Calculated properties

Formula; Symmetry; Functional; Result
MgCuCr4Se8; F-43m; PET-OMat-S (machine-learned potential); unit cell volume (Z = 4) 1187 Å³
BiCdO2Br; Cmcm; r2SCAN+D4; unit cell volume (20 atoms) 381.4 Å³
La2CoNi; R3m; DFT (PBE); "volume of the unit cell (hexagonal axes, Z = 3) 311.4 Å³; volume per atom 25.95 Å³"
zinc tin nitride; R3m; DFT (PBEsol); "unit cell volume (hexagonal axes) 162.4 Å³; number of formula units Z 3"